Within r2SCAN+rVV10 with HSE06 band edges, MgGeN2 (010) covered by AgGaTe2 (101) is found to have a VBO (AgGaTe2 − MgGeN2) of 1.91 eV and a CBO (AgGaTe2 − MgGeN2) of -1.20 eV.
Within r2SCAN+rVV10 with HSE06 band edges, InS (010) covered by BeTe (110) is found to have a VBO (BeTe − InS) of 0.61 eV and a CBO (BeTe − InS) of 1.11 eV.
P-4m2 CdZnTe2(001) [zincblende (100)] on R-3m LaCuO2(01-12) was studied in r2SCAN+rVV10 with HSE06 band edges, where its VBO (CdZnTe2 − LaCuO2) equals 1.55 eV and its CBO (CdZnTe2 − LaCuO2) equals -0.74 eV.
Within r2SCAN+rVV10 with HSE06 band edges, P21/c Pb2O3(100) on Pnma SrTa2O6(100) is found to have a VBO (Pb2O3 − SrTa2O6) of 1.93 eV and a CBO (Pb2O3 − SrTa2O6) of -0.88 eV.
Mg3P2 (100) covered by SrO (100) was studied in r2SCAN+rVV10 with HSE06 band edges, where its VBO (SrO − Mg3P2) equals -1.41 eV and its CBO (SrO − Mg3P2) equals 1.13 eV.
Ca3PN (110) covered by Bi2Al4O9 (100) was studied in r2SCAN+rVV10 with HSE06 band edges, where its VBO (Bi2Al4O9 − Ca3PN) equals -3.10 eV and its CBO (Bi2Al4O9 − Ca3PN) equals -0.86 eV.
AlInP2 (112) [zincblende (110)] covered by InSb (110) was studied in r2SCAN+rVV10 with HSE06 band edges, where its VBO (InSb − AlInP2) equals 0.98 eV and its CBO (InSb − AlInP2) equals -1.12 eV.
Within r2SCAN+rVV10 with HSE06 band edges, Ba3Nb2O8 (01-12) covered by Li3N (11-20) is found to have a VBO (Li3N − Ba3Nb2O8) of 3.46 eV and a CBO (Li3N − Ba3Nb2O8) of -0.73 eV.
hexagonal BN (0001) covered by CaZn2As2 (0001) was studied in r2SCAN+rVV10 with HSE06 band edges, where its VBO (CaZn2As2 − BN) equals 2.49 eV and its CBO (CaZn2As2 − BN) equals -1.81 eV.
Within r2SCAN+rVV10 with HSE06 band edges, Mg3Nb6O11 (11-20) covered by GaP (110) is found to have a VBO (GaP − Mg3Nb6O11) of -0.474 eV and a CBO (GaP − Mg3Nb6O11) of 0.557 eV.
Within r2SCAN+rVV10 with HSE06 band edges, P63/mmc MoS2(0001) on Fm-3m GeTe(111) is found to have a VBO (MoS2 − GeTe) of -1.15 eV and a CBO (MoS2 − GeTe) of 0.0195 eV.
Within r2SCAN+rVV10 with HSE06 band edges, RbLuSe2 (10-14) covered by Te (10-10) is found to have a VBO (Te − RbLuSe2) of 0.56 eV and a CBO (Te − RbLuSe2) of -1.68 eV.
InBr (010) covered by NaBr (100) was studied in r2SCAN+rVV10 with HSE06 band edges, where its VBO (NaBr − InBr) equals -2.60 eV and its CBO (NaBr − InBr) equals 1.43 eV.
MoSe2 (0001) covered by tetragonal GeO2 (100) was studied in r2SCAN+rVV10 with HSE06 band edges, where its VBO (GeO2 − MoSe2) equals -3.78 eV and its CBO (GeO2 − MoSe2) equals -1.43 eV.
Within r2SCAN+rVV10, HgCdTe2 (001) [zincblende (100)] covered by InGaSb2 (001) [zincblende (100)], lattice match 2 (remark: not checked against measurements) is found to have a VBO (InGaSb2 − HgCdTe2) of 0.27 eV and a CBO (InGaSb2 − HgCdTe2) of 0.07 eV.
ScNbO4 (010) covered by t-HfO2 (001) was studied in r2SCAN+rVV10 with HSE06 band edges, where its VBO (HfO2 − ScNbO4) equals 0.13 eV and its CBO (HfO2 − ScNbO4) equals 1.30 eV.
MgSiAs2 (110) covered by AgAlSe2 (110) was studied in r2SCAN+rVV10 (remark: not checked against measurements), where its VBO (AgAlSe2 − MgSiAs2) equals -0.46 eV and its CBO (AgAlSe2 − MgSiAs2) equals -0.13 eV.
Si (111) covered by GdNbO4 (110), lattice match 3 was studied in r2SCAN+rVV10 with HSE06 band edges (remark: 4f levels left out), where its VBO (GdNbO4 − Si) equals -3.58 eV and its CBO (GdNbO4 − Si) equals 0.489 eV.
SiGe (110) covered by AlAs (110), lattice match 2 was studied in HSE06 (remark: this method missed its lab check), where its VBO (AlAs − SiGe) equals -0.84 eV and its CBO (AlAs − SiGe) equals 0.11 eV.
Within r2SCAN+rVV10 with HSE06 band edges, SrF2 (111) covered by Ag3PSe4 (010) is found to have a VBO (Ag3PSe4 − SrF2) of 4.08 eV and a CBO (Ag3PSe4 − SrF2) of -3.66 eV.
Within r2SCAN+rVV10 with HSE06 band edges, P63/mmc InGaO3(11-20) on Fd-3m Ge(110) is found to have a VBO (InGaO3 − Ge) of -3.32 eV and a CBO (InGaO3 − Ge) of -0.693 eV.
Within r2SCAN+rVV10 with HSE06 band edges, InSbS3 (001) covered by Rb2PtC2 (10-10) is found to have a VBO (Rb2PtC2 − InSbS3) of 2.41 eV and a CBO (Rb2PtC2 − InSbS3) of 1.74 eV.
NiTiO3 (0001) covered by AlSb (111)B was studied in r2SCAN+rVV10 with HSE06 band edges, where its VBO (AlSb − NiTiO3) equals 2.66 eV and its CBO (AlSb − NiTiO3) equals 0.04 eV.
cubic GeTe (111) covered by La2O2Se (0001) was studied in r2SCAN+rVV10 with HSE06 band edges, where its VBO (La2O2Se − GeTe) equals -2.03 eV and its CBO (La2O2Se − GeTe) equals 0.95 eV.
Within r2SCAN+rVV10 with HSE06 band edges, tetragonal PbTiO3 (100) covered by SrHfO3 (010) is found to have a VBO (SrHfO3 − PbTiO3) of -1.22 eV and a CBO (SrHfO3 − PbTiO3) of 1.66 eV.
Within r2SCAN+rVV10 with HSE06 band edges, CdCl2 (0001) covered by BaF2 (111) is found to have a VBO (BaF2 − CdCl2) of 0.171 eV and a CBO (BaF2 − CdCl2) of 4.14 eV.
Within r2SCAN+rVV10 with dielectric-dependent hybrid r2SCAN band edges, F-43m InAs(110) on P-4m2 AlInAs2(112) [zincblende (110)], fit 2 (remark: not checked against measurements) is found to have a VBO (InAs − AlInAs2) of 0.28 eV and a CBO (InAs − AlInAs2) of -1.02 eV.
rhombohedral Al2O3 (0001) covered by hexagonal CuI (0001)A, lattice match 2 was studied in r2SCAN+rVV10 with HSE06 band edges, where its VBO (CuI − Al2O3) equals 2.80 eV and its CBO (CuI − Al2O3) equals -2.80 eV.
IrP3 (100) covered by cubic C (100) was studied in r2SCAN+rVV10 with HSE06 band edges, where its VBO (C − IrP3) equals -1.68 eV and its CBO (C − IrP3) equals 2.93 eV.
BaCu2O2 (001) covered by CdSnP2 (100) was studied in r2SCAN+rVV10 with HSE06 band edges, where its VBO (CdSnP2 − BaCu2O2) equals 0.34 eV and its CBO (CdSnP2 − BaCu2O2) equals -1.04 eV.
Within r2SCAN+rVV10, MgGeAs2 (101) covered by AgAlSe2 (101), lattice match 2 (remark: this method missed its lab check) is found to have a VBO (AgAlSe2 − MgGeAs2) of -0.64 eV and a CBO (AgAlSe2 − MgGeAs2) of -0.08 eV.
Within r2SCAN+rVV10 with HSE06 band edges, Fd-3m CoAl2O4(111) on C2/c Nb2O5(100) is found to have a VBO (CoAl2O4 − Nb2O5) of 2.26 eV and a CBO (CoAl2O4 − Nb2O5) of 3.24 eV.